Computed values

## junction between Al0.125Ga0.875Sb and In0.1875Al0.8125As0.3125Sb0.6875, strained to InAs (001)
HSE06 + spin-orbit coupling results
CBO (In0.1875Al0.8125As0.3125Sb0.6875 − Al0.125Ga0.875Sb): 0.270 eV
VBO (Al0.125Ga0.875Sb − In0.1875Al0.8125As0.3125Sb0.6875): 0.467 eV
calculated bandgap of Al0.125Ga0.875Sb: 0.733 eV
calculated bandgap of In0.1875Al0.8125As0.3125Sb0.6875: 1.470 eV

## junction between BaTiO3 and NaTa0.75Nb0.25O3, strained to BaTiO3 (001)
a dielectric-dependent hybrid + spin-orbit coupling results
remark: this method failed a lab check: barrier for electrons
CBO (NaTa0.75Nb0.25O3 − BaTiO3): 0.164 eV

## junction between InAs and In0.25Ga0.75Sb, strained to GaSb (001)
HSE06 + spin-orbit coupling results
CBO (In0.25Ga0.75Sb − InAs): 0.789 eV
VBO (InAs − In0.25Ga0.75Sb): -0.652 eV
calculated bandgap of InAs: 0.263 eV
calculated bandgap of In0.25Ga0.75Sb: 0.400 eV

## Ge0.875Sn0.125/Si0.15625Ge0.84375 on Si0.25Ge0.75(001)
HSE06 + spin-orbit coupling results
CBO (Si0.15625Ge0.84375 − Ge0.875Sn0.125): 0.139 eV
VBO (Ge0.875Sn0.125 − Si0.15625Ge0.84375): 0.420 eV
calculated bandgap of Si0.15625Ge0.84375: 0.899 eV

## junction between In0.6875Ga0.3125P and In0.3125Al0.6875As, strained to InP (001)
HSE06 + spin-orbit coupling results
CBO (In0.3125Al0.6875As − In0.6875Ga0.3125P): 0.410 eV
VBO (In0.6875Ga0.3125P − In0.3125Al0.6875As): -0.030 eV
calculated bandgap of In0.6875Ga0.3125P: 1.329 eV
calculated bandgap of In0.3125Al0.6875As: 1.709 eV

## junction between ZnS0.25Se0.4375Te0.3125 and Ge, strained to Ge (110)
HSE06 + spin-orbit coupling results
remark: this method failed a lab check: barrier for electrons
CBO (Ge − ZnS0.25Se0.4375Te0.3125): -0.116 eV

## In0.25Al0.75As0.8125Sb0.1875/AlAs0.375Sb0.625 on InP(001)
HSE06 + spin-orbit coupling results
CBO (AlAs0.375Sb0.625 − In0.25Al0.75As0.8125Sb0.1875): 0.063 eV
VBO (In0.25Al0.75As0.8125Sb0.1875 − AlAs0.375Sb0.625): -0.301 eV
calculated bandgap of In0.25Al0.75As0.8125Sb0.1875: 1.652 eV
calculated bandgap of AlAs0.375Sb0.625: 1.414 eV

## Hg0.3125Mg0.6875Se/MgS0.1875Se0.5625Te0.25 on InP(110)
HSE06 + spin-orbit coupling results
CBO (MgS0.1875Se0.5625Te0.25 − Hg0.3125Mg0.6875Se): 1.045 eV
VBO (Hg0.3125Mg0.6875Se − MgS0.1875Se0.5625Te0.25): -0.002 eV
calculated bandgap of Hg0.3125Mg0.6875Se: 1.898 eV
calculated bandgap of MgS0.1875Se0.5625Te0.25: 2.942 eV

## junction between In0.6875Ga0.3125As and In0.75Al0.25As0.75Sb0.25, strained to In0.75Al0.25As (001)
HSE06 + spin-orbit coupling results
CBO (In0.75Al0.25As0.75Sb0.25 − In0.6875Ga0.3125As): 0.353 eV
VBO (In0.6875Ga0.3125As − In0.75Al0.25As0.75Sb0.25): -0.185 eV
calculated bandgap of In0.6875Ga0.3125As: 0.405 eV
calculated bandgap of In0.75Al0.25As0.75Sb0.25: 0.572 eV

## junction between Hg0.0625Zn0.1875Mg0.75S0.625Te0.375 and Hg0.5625Cd0.4375S, strained to InP (001)
HSE06 + spin-orbit coupling results
CBO (Hg0.5625Cd0.4375S − Hg0.0625Zn0.1875Mg0.75S0.625Te0.375): -1.487 eV
VBO (Hg0.0625Zn0.1875Mg0.75S0.625Te0.375 − Hg0.5625Cd0.4375S): 0.270 eV
calculated bandgap of Hg0.0625Zn0.1875Mg0.75S0.625Te0.375: 2.262 eV
calculated bandgap of Hg0.5625Cd0.4375S: 1.044 eV

## In0.8125Ga0.1875P/In0.8125Ga0.1875As0.625P0.375 on InP(001)
HSE06 + spin-orbit coupling results
CBO (In0.8125Ga0.1875As0.625P0.375 − In0.8125Ga0.1875P): -0.299 eV
VBO (In0.8125Ga0.1875P − In0.8125Ga0.1875As0.625P0.375): -0.274 eV
calculated bandgap of In0.8125Ga0.1875P: 1.368 eV
calculated bandgap of In0.8125Ga0.1875As0.625P0.375: 0.796 eV

## junction between Ge and Si0.8125Ge0.1875, strained to Ge (001)
HSE06 + spin-orbit coupling results
CBO (Si0.8125Ge0.1875 − Ge): -0.629 eV
VBO (Ge − Si0.8125Ge0.1875): 0.426 eV
calculated bandgap of Ge: 0.716 eV
calculated bandgap of Si0.8125Ge0.1875: 0.513 eV